First-principles data

crystal	space group	system	functional	remark	result
SnZnIrCa	C2/m, #12	-	r²SCAN	-	unscreened plasma energy of free electrons 4.42 eV; least unscreened plasma energy over polarisations 2.72 eV; lowest plasmon 13.43 eV; plasmonic quality −ε1/ε2 at 633 nm 0.47; sunlight absorbed by an opaque piece 42 %; daylight through a 10 nm film 38 %
PdRuLa2C	P4/mmm, #123	-	r²SCAN	-	shear modulus 32.5 GPa; Young's modulus 88.1 GPa; Poisson ratio 0.36; density 7.61 g/cm³; hydrostatic bulk modulus 98.0 GPa; universal anisotropy index 7.7
Rb2HOBr	P21/m, #11	ε_[001] = +0.5%, uniaxial	DSH	-	theoretical smallest direct gap 7.549 eV
CrLi2NaCl6	C2/c, #15	-	r2SCAN+U	-	mean Bader basin volume (Na) 9.0 Å³; mean Bader basin volume (Li) 3.8 Å³; mean Bader basin volume (Cr) 9.2 Å³; mean Bader basin volume (Cl) 32.2 Å³
Pb3SeTe2 (001)	Immm, #71	film 20.1 angstroms in thickness	HSE	-	theoretical band gap 0.67 eV
SrCaS2O8	P-3m1, #164	-	r2SCAN shifted to the HSE06 gap	-	onset of direct absorption at 1 per μm 7.52 eV; theoretical onset above band gap 0.37 eV; onset of direct absorption at 10 per μm 8.86 eV; direct absorption at 589 nm 0.00 per μm; efficiency of an ideal solar cell 0.5 μm thick by direct absorption 0.0 %
MoYNa2F8	P2/m, #10	-	r2SCAN+U	-	electron density of states mass 9.4 m_e; effective density of conduction states at 300 K 7.3e+20 per cm³; distance to the next conduction band of its spin 0.28 eV; hole mass 17 m_e; hole density of states mass 20 m_e; effective density of valence states at 300 K 2.2e+21 per cm³
Zn6AgCa12	Im-3, #204	-	r²SCAN	-	shear modulus 10.3 GPa; Young's modulus 27.1 GPa; Poisson ratio 0.32; density 2.83 g/cm³; hydrostatic bulk modulus 25.1 GPa; universal anisotropy index 0.03
ordered In0.5Al0.5Ag3	P-6m2, #187	-	GGA-PBEsol	-	lowest optical phonon at the zone centre (negative if imaginary) 55.74 cm⁻¹; resistivity from phonons at 300 K (in the basal plane) 7.013 μΩ cm; resistivity from phonons at 300 K (along c) 5.240 μΩ cm; electron-phonon coupling constant λ 0.329; electrons' mean free path at 300 K 16.18 nm
LiPm2IrO6	P21/c	-	HSE	4f levels left out	theoretical band gap 1.53 eV
La2Mg4IrAu	Amm2	-	r²SCAN	metallic, and in good metals electrons carry most of the heat	bulk over shear modulus 2.66; longitudinal sound speed 3.70 km/s; transverse sound speed 1.85 km/s; mean sound speed 2.08 km/s; Debye temperature 215 K; minimum lattice thermal conductivity 0.50 W/(m K)
Pd4MnSc5	P4/mmm, #123	ferromagnetic order	GGA-PBEsol	doubtful	largest spin moment on one atom 1.374 μB